DFT results

| Crystal | Symmetry | Method | Remark | Bulk modulus [GPa] |
|---|---|---|---|---|
| triclinic Cd2Hg2MgO5 | P1, no. 1 | MACE-MPA-0 (machine-learned potential) | - | 93 |
| triclinic BrGa2Hg4ITe6 | P1, no. 1 | r2SCAN+rVV10 | - | 25 |
| monoclinic PtRhSr4 | C2/c, no. 15 | r²SCAN | - | 31 |
| tetragonal Na2S12Zn11 | P-4m2, no. 115 | r2SCAN+rVV10 | - | 74 |
| tetragonal FeMgPt2 | P4/mmm, no. 123 | EAM (force field) | doubtful: it relaxed to a cell whose proportions differ from the given one's by over 8% | 128 |
| rhombohedral CaCl6Li2Pb | R3, no. 146 | PET-OMAD-S (machine-learned potential) | - | 24 |
| monoclinic Li10Lu10O19 | P21/m, no. 11 | r²SCAN | - | 127 |
| tetragonal Ga4Mn2Ti | I4/mmm, no. 139 | r²SCAN | - | 92 |
| orthorhombic GaPtY | Pnma, no. 62 | r²SCAN | - | 122 |
| tetragonal Ag3BiS4 | I-42m, no. 121 | GGA-PBEsol | - | 63 |
| tetragonal Si8TcW3 | P4/mmm, no. 123 | r²SCAN | - | 232 |
| cubic Fe2SiV | Fm-3m, no. 225 | r²SCAN | - | 208 |